compound & symmetry & case & theory & remark & result \\
\hline
monoclinic Ba7As4O & No. 12 & - & r2SCAN+rVV10 & - & elastic constant C46 -3.6 GPa \\
tetragonal CuMg2GaS4 & No. 121 & H_i center & r2SCAN with HSE06 band edges & - & unpaired electron count at charge +1 0.00; unpaired electron count at charge 0 1; unpaired electron count at charge -1 0.00 \\
Hf3N4 & C2/m & - & r2SCAN & - & electron effective mass along b 0.30 m_e; effective mass of electrons at an angle of 7° to the normal of the (100) plane 0.82 m_e; electron effective mass at 7° from the c axis 2.0 m_e \\
InGaAs2 with an amorphous Si2Y2O7 overlayer & - & - & r2SCAN & a learned potential made the glass; this method failed its lab check & insulator density 3.715 g cm⁻³; high-frequency dielectric constant of the insulator 2.924 \\
TiCr2B2 & I4/mmm & - & r2SCAN & - & lightness in the CIE L*a*b* color space 81; CIE a* 1; CIE b* 0.00; C*_ab 1 \\
orthorhombic BeSiP2 & No. 26 & temperature: 300 & r2SCAN & - & κ_ph ∥ c (300 K, BTE, r2SCAN) 97.81 W/(m K) \\
orthorhombic NaSrBr2Cl & No. 63 & - & r2SCAN + spin-orbit coupling & - & SOC-induced valence-band spin splitting 0.00 meV; spin-splitting coefficient α_VB 0.00 eV Å; conduction band spin-splitting energy 0.00 meV; conduction band spin splitting parameter α_c 0.00 eV Å \\
cubic CoZr6Cl15 & No. 229 & - & r2SCAN & - & band gap pressure coefficient -41.3 meV/GPa; calculated dE_g/d ln V 1.36 eV; calculated volume deformation potential of the minimum direct band gap 1.36 eV; hydrostatic bulk modulus 33.0 GPa \\
monoclinic Ag5Ga2Al2 & No. 12 & - & r2SCAN & - & n(Ag 4d) per atom summed over filled states 9.8; band center ε_4d − E_F of occupied Ag states -5.36 eV; n(Ga 4s) per atom summed over filled states 1.2; band center ε_4s − E_F of occupied Ga states -6.25 eV; n(Ga 4p) per atom summed over filled states 2.3; band center ε_4p − E_F of occupied Ga states -4.10 eV \\
Sr2CaS3 & P-3m1 & - & PBEsol & - & formation energy per atom -2.2 eV per atom \\
bixbyite In2O3 & No. 206 & (Si_In–Si_In) defect complex & HSE06 & - & binding energy (isolated defects minus complex) for (Si_In-Si_In)^3+ formed from Si_In^1+ + Si_In^1+ + h⁺ 0.70 eV; binding energy (isolated defects minus complex) for (Si_In-Si_In)^2+ formed from Si_In^1+ + Si_In^1+ 0.52 eV \\
tetragonal Ca2Pt4AlSn3 & No. 115 & - & r2SCAN & - & resistivity × MFP, worst axis 45.0 ×10⁻¹⁶ Ω m² \\
orthorhombic CsCuAlF6 & No. 74 & - & r2SCAN shifted to the HSE06 gap & - & energy at which direct absorption first reaches 1 per micrometre 5.41 eV; calculated offset of the absorption onset above the band gap 0.75 eV; energy at which direct absorption first reaches 10 per micrometre 6.28 eV; α_direct at λ = 589 nm 0.00 per μm; theoretical maximum power conversion efficiency of a 0.5 μm thick solar cell from direct absorption 0.0 % \\
rhombohedral Mn3Ni4Zn & No. 166 & - & r2SCAN & - & bare Drude plasma energy 6.22 eV; minimum unscreened plasma energy over polarizations 6.07 eV; lowest volume plasmon energy E_p 14.66 eV; localized surface plasmon resonance quality factor −ε_1/ε_2 at 633 nm 0.23; solar absorptance α_s (opaque) 41 %; T_lum (film thickness 10 nm) 35 % \\
orthorhombic ScCrB4 & No. 55 & - & r2SCAN & - & G 215 GPa; Young's modulus E 485 GPa; Poisson's coefficient ν 0.13; theoretical density 4.32 g cm⁻³; hydrostatic bulk modulus 216 GPa; universal anisotropy factor A_U 0.08 \\
triclinic Sn8IrW7O32 & No. 1 & (110) surface & r2SCAN & - & surface energy γ 0.6 J/m² \\
triclinic InSe3 & No. 1 & - & r2SCAN+rVV10 & - & magnetization M 0.0 Bohr magnetons per atom \\
tetragonal La2Rh3PdAs4 & No. 115 & - & r2SCAN & - & μ_Pd 0.03 μ_B \\
tetragonal Tm2Au2In & No. 127 & - & r2SCAN & - & V_zz at the In nucleus 7.05 ×10²¹ V/m²; η of the EFG at In 0.00; In quadrupolar coupling constant C_Q (absolute value) 132 MHz; highest NQR transition frequency for In 21.9 MHz \\
hexagonal FeWP2 & No. 194 & - & WC & - & electronic density of states near the Fermi level (within about 0.4 eV) 0.702 states/eV per atom \\
monoclinic GeN4H10F6 & No. 14 & - & r2SCAN+rVV10 & - & effective mass of electrons at an angle of 24° to the crystallographic a axis 0.76 m_e; effective mass of electrons at an angle of 14° to [101] 1.2 m_e; electron effective mass along b 2.0 m_e \\
La6As2SbBiP2 & C2/m & - & TM & doubtful: it includes the strain energy of another functional's geometry & energy of mixing ΔE_mix (reference states: La6As2SbBi3 and La6As2SbP3, both in space group C2/m) 36.90 meV per atom \\
orthorhombic Zr8Ta3SbO26 & No. 30 & (100) surface & r2SCAN & - & surface energy γ 2.5 J/m² \\
orthorhombic La3SiN4F & No. 62 & at 600 K & r2SCAN & - & size of cubic forces relative to harmonic forces in per cent for classical thermal motion 20; four-phonon percentage of the total scattering rate of heat-carrying phonons 12; Wigner coherence term as a percentage of total κ_L 36 \\
trigonal Hg3HfSe2Cl6 & No. 164 & - & r2SCAN+rVV10 & - & mean net atomic charge of Hg from Bader analysis 0.59 e; mean net atomic charge of Hf from Bader analysis 2.50 e; mean net atomic charge of Se from Bader analysis -0.15 e; mean net atomic charge of Cl from Bader analysis -0.66 e \\
hexagonal CaGaAl & No. 186 & - & r2SCAN & - & density of states at the Fermi level 0.11 per eV per atom \\
rhombohedral Na3CaIn3Cl8 & No. 166 & - & r2SCAN+rVV10 & - & calculated direct band gap 3.01 eV \\
orthorhombic Sr2MgBiP & No. 36 & - & r2SCAN + spin-orbit coupling & The undoped crystal's own electrons and holes change the coefficient by 10 μV/K or more up to 10¹⁸ per cm³ at 900 K, and the second set's often at heavier doping and lower temperature too. Those values hang on the gap, and on giving electrons and holes the same relaxation time. r2SCAN usually makes a gap too narrow. HSE06 gives these bands a gap of 0.95 eV & S_a (undoped, 600 K) -103 uV/K; S_a (undoped, 900 K) -130 uV/K; thermopower S (undoped, b direction, 600 K) 189 uV/K; thermopower S (undoped, b direction, 900 K) 131 uV/K; thermopower S (undoped, c direction, 600 K) 39 uV/K \\
monoclinic ZrO2 & P21/c & vacancy of O next to interstitial H & HSE06 & - & metastable (3+/2+) CTL above the VBM 3.58 eV; metastable (3+/2+) CTL below the CBM 1.63 eV \\
trigonal Au2AgSn2 & No. 164 & - & PET-OMAD-S (machine-learned potential) & - & second-order elastic constant C44 9.39 GPa; ν_H 0.447; isotropic aggregate V_P 2.828 km s⁻¹; transverse wave speed c_T in a polycrystalline solid 0.878 km s⁻¹; Debye characteristic temperature from elastic data 106.6 K \\
HgNp2I6 & P-31m & - & r2SCAN+rVV10 & - & mean atomic volume 47 Å^3/atom \\
rhombohedral NaRb2TlCl6 & No. 148 & - & SG4 & - & formation energy per atom -1.4 eV per atom \\